First-principles data

According to r2SCAN, Y$_2$ScNiCu$_2$Al$_3$ in #38 has a V$_{zz}$(Y) of 1.66 ×10²¹ V/m², an Y-site field-gradient asymmetry parameter of 0.40, a V$_{zz}$(Sc) of -0.80 ×10²¹ V/m², a Sc-site field-gradient asymmetry parameter of 0.64, a magnitude of e²qQ/h at the Sc site of 4.27 MHz and a maximum scandium nuclear quadrupole resonance (NQR) frequency of 0.875 MHz. According to r2SCAN, La$_3$Ag$_2$Al$_9$ in #71 has a V$_{zz}$(Ag) of 0.33 ×10²¹ V/m² and an Ag-site field-gradient asymmetry parameter of 0.48.